First-principles data

* Cmcm CaTi2O4 (001) on a Fm-3m PbSe (100) substrate: r²SCAN+rVV10 (remark: this method failed a lab check: work of separation) work of separation 1.16 J/m²
* P4/mmm CoPt (101) on a P212121 GeF2 (101) substrate: r²SCAN+rVV10 (remark: this method failed a lab check: work of separation) work of separation 0.854 J/m²
* P-3m1 SrMg2Bi2 (10-11) on a Pnma Li3PO4 (100) substrate: r²SCAN+rVV10 work of separation 0.55 J/m², shortest distance across 2.04 Å, interface dipole 1.00 eV
* P63/mcm Zr5Si3 (0001) on a P-6m2 InSe (0001) substrate: r²SCAN+rVV10 (remark: this method failed a lab check: work of separation) work of separation 2.02 J/m²
* Fm-3m MgO (100) on a Cmcm BaZnOS (010) substrate: r²SCAN+rVV10 work of separation 0.36 J/m², shortest distance across 2.81 Å, interface dipole -0.21 eV
* P63/mmc Zr(10-10) on P213 RhSi(100), fit 2: r²SCAN+rVV10 work of separation 3.78 J/m², shortest distance across 2.62 Å, contact potential -0.787 eV
* P4/mcc TaTe4 (100) on a F-43m AlAs (110) substrate: r²SCAN+rVV10 (remark: this method failed a lab check: work of separation) work of separation 0.44 J/m²
* Pnma Sr2Si (100) on a P-4m2 InGaSb2 (100) [zincblende (110)] substrate: r²SCAN+rVV10 work of separation 1.27 J/m², shortest distance across 2.57 Å, interface dipole -2.53 eV
* I4/mmm Rb2HgO2 (001) on a P213 RuSi (100) substrate: r²SCAN+rVV10 work of separation 0.48 J/m², shortest distance across 1.97 Å, interface dipole -2.63 eV
* I41/amd TiO2 (112) on a F-43m AlAs (110) substrate: r²SCAN+rVV10 work of separation 0.897 J/m², shortest distance across 1.74 Å, interface dipole -0.150 eV
* P4/nmm WO3 (001) on a C2/c Y2MoO6 (100) substrate: r²SCAN+rVV10 work of separation 1.27 J/m², shortest distance across 1.87 Å
* P-3m1 ZrTe2 (0001) on a R-3c Al2O3 (01-12) substrate, fit 2: r²SCAN+rVV10 (remark: this method failed a lab check: work of separation) work of separation 0.390 J/m²
* I4/mmm Ba2ZrO4 (001) on a P42/mnm SnO2 (110) substrate: r²SCAN+rVV10 work of separation 1.04 J/m², shortest distance across 1.95 Å, interface dipole -2.57 eV
* P4/nmm PrOI (001) on a F-43m SiGe (110) substrate: r²SCAN+rVV10 work of separation 0.185 J/m², shortest distance across 3.77 Å, interface dipole -0.221 eV
* Fm-3m Pd (110) on a P63/mmc InGaO3 (11-20) substrate, fit 2: r²SCAN+rVV10 (remark: this method failed a lab check: work of separation) work of separation 1.73 J/m²
* R-3m Ti8C5 (0001) on an I4/mmm MoSi2 (001) substrate, fit 2: r²SCAN+rVV10 work of separation 4.56 J/m², shortest distance across 2.40 Å, contact potential 0.0433 eV
* C2/m CuAl(11-2) on P-62m TaN(10-10): r²SCAN+rVV10 work of separation 3.39 J/m², shortest distance across 1.90 Å, contact potential 0.57 eV
* C2/c LiTa3O8 (110) on an I-42d CuGaS2 (110) substrate: r²SCAN+rVV10 work of separation 0.570 J/m², shortest distance across 1.94 Å, interface dipole -1.75 eV
* Pnna GeAsSe (001) on a Pca21 ZrO2 (100) substrate: r²SCAN+rVV10 work of separation 0.477 J/m², shortest distance across 2.95 Å, interface dipole -0.805 eV
* Fd-3m YPt2(111) on F-43m BeS(110), fit 2: r²SCAN+rVV10 (remark: this method failed a lab check: work of separation) work of separation 1.65 J/m²
* Fm-3m LiCl(100) on P-3m1 BaMg2Bi2(0001): r²SCAN+rVV10 work of separation 0.303 J/m², shortest distance across 2.65 Å, interface dipole -0.548 eV
* R3m ZrCl2(0001) on P41212 SiO2(101): r²SCAN+rVV10 work of separation 0.31 J/m², shortest distance across 2.72 Å, interface dipole -2.92 eV
* I4/mcm Pt3Ge(101) on P21/c MoO2(010): r²SCAN+rVV10 work of separation 1.52 J/m², shortest distance across 1.82 Å, contact potential -0.738 eV
* Fm-3m Au (111) on an I-42d ZnCN2 (110) substrate: r²SCAN+rVV10 (remark: this method failed a lab check: work of separation) work of separation 0.69 J/m²
* P63/mmc Zr(0001) on Im-3m Cr(111): r²SCAN+rVV10 work of separation 3.89 J/m², shortest distance across 2.55 Å, contact potential 0.66 eV
* P63mc GaN (10-10) on a Pcca BiGaO3 (100) substrate, fit 2: r²SCAN+rVV10 work of separation 2.03 J/m², shortest distance across 1.87 Å, interface dipole 0.823 eV
* P63mc BeO (10-10) on a R-3c Ga2O3 (10-11) substrate: r²SCAN+rVV10 work of separation 2.54 J/m², shortest distance across 1.59 Å, interface dipole -0.253 eV
* P6/mmm ZrB2(10-11) on C2/m Hf2Te(001): r²SCAN+rVV10 work of separation 1.83 J/m², shortest distance across 2.29 Å, contact potential 0.73 eV
* Fd-3m ZrW2 (100) on a Fm-3m MnS (100) substrate: r²SCAN+rVV10 (remark: this method failed a lab check: work of separation) work of separation 3.32 J/m²
* R-3m KErS2(10-14) on P63/m Ca5P3O12F(10-11): r²SCAN+rVV10 work of separation 0.83 J/m², shortest distance across 2.19 Å, interface dipole 0.82 eV
* Cmcm Pd3S (111) on a R-3m PdCoO2 (01-12) substrate: r²SCAN+rVV10 work of separation 1.81 J/m², shortest distance across 2.04 Å, contact potential -0.333 eV
* Fd-3m YNi2 (110) on a Fd-3m Ge (110) substrate: r²SCAN+rVV10 (remark: this method failed a lab check: work of separation) work of separation 3.21 J/m²